Calculated properties

According to r²SCAN, zircon-type LuPO4 (I41/amd) (gap: HSE06, wavelength: 589, thickness: 500) has a theoretical E_P at the smallest direct gap of 0.00 eV.
According to r2SCAN+rVV10, Sn5Sr19Te24 (Pm, no. 6) (gap: HSE06, wavelength: 589, thickness: 500) has a theoretical E_P at the smallest direct gap of 1.64 eV.
According to r2SCAN+rVV10, Ba5H2I4O2 (Cmcm, no. 63) (gap: G0W0, wavelength: 355, thickness: 500) has a theoretical E_P at the smallest direct gap of 0.00 eV.
According to r²SCAN, thortveitite-type cadmium diarsenate has a theoretical E_P at the smallest direct gap of 1.34 eV.
At the r2SCAN+rVV10 level, antiperovskite BrK3O shows a theoretical E_P at the smallest direct gap of 0.74 eV and a theoretical absorption onset offset E_onset − E_g of 0.08 eV.
At the r2SCAN+rVV10 level, S2SeZr (P21/m, no. 11) (gap: HSE06, wavelength: 589, thickness: 500) shows a theoretical E_P at the smallest direct gap of 0.00 eV.
At the r²SCAN level, AsBeLi (P4/nmm, no. 129) (gap: HSE06, wavelength: 589, thickness: 500) shows a theoretical E_P at the smallest direct gap of 0.06 eV.
At the r2SCAN+rVV10 level, Ni3Rb2Se4 (Fddd, no. 70) (gap: G0W0, wavelength: 589, thickness: 500) shows a theoretical E_P at the smallest direct gap of 0.00 eV.
According to r²SCAN, vacancy-ordered double perovskite Cs2I6Pd (gap: HSE06, wavelength: 589, thickness: 500) has a theoretical E_P at the smallest direct gap of 0.00 eV.
According to r²SCAN, Ca2F10Hg3Zn2 (P-1, no. 2) has a theoretical E_P at the smallest direct gap of 3.49 eV.
According to r2SCAN+D4, ClPSi (Pnnm, no. 58) has a theoretical E_P at the smallest direct gap of 0.00 eV.
At the r²SCAN level, FeH6Mg4 (Cmmm, no. 65) (gap: HSE06, wavelength: 589, thickness: 500) shows a theoretical E_P at the smallest direct gap of 3.39 eV.